We ran optB86b-vdW on LiHgAsO4 (#62) and found that its net moment per formula unit is 0.00 μB.
When sodium metaantimonite (#15) is calculated with r2SCAN, the net moment per formula unit is 0.00 μB.
When BaSr3Co4O12 (#2) is calculated with r2SCAN+U, the net moment per formula unit is 12.64 μB.
When Fe2CoCu (#47) is calculated with PBEsol (remark: another spin order may be lower), the net moment per formula unit is 6.24 μB.
We ran r2SCAN on LiBaAlF6 (#163) and found that its net moment per formula unit is 0.00 μB.
We ran r2SCAN on LuTa5C6 (#12) and found that its net moment per formula unit is 0.00 μB.
When HoU2Ni9 (R-3m) is calculated with r2SCAN (remark: 4f moments left out), the net moment per formula unit is 0.00 μB.
We ran r2SCAN+rVV10 on TcAlSi (P4/nmm) and found that its net moment per formula unit is 0.00 μB.
When MgMnAl (#47) is calculated with optB86b-vdW (remark: another spin order may be lower), the net moment per formula unit is 2.23 μB.
When TaCoPd6 (P-6m2) is calculated with HSEsol (remark: another spin order may be lower), the net moment per formula unit is 2.52 μB.
When IrIn3 (#136) is calculated with r2SCAN, the net moment per formula unit is 0.00 μB.
When YMoSbO6 (P-421m) is calculated with r2SCAN+U+rVV10, the net moment per formula unit is 0.00 μB.
When FePtB2 (Amm2) is calculated with AM05 (remark: another spin order may be lower), the net moment per formula unit is 1.11 μB.
When Sr2RuPbO6 (C2/m) is calculated with PBE (remark: another spin order may be lower), the net moment per formula unit is 1.98 μB.
When Li3CoFe2O6 (#12) is calculated with r2SCAN, the net moment per formula unit is 0.00 μB.
We ran HSE06 on boron nitride (#216) and found that its net moment per formula unit is 0.00 μB.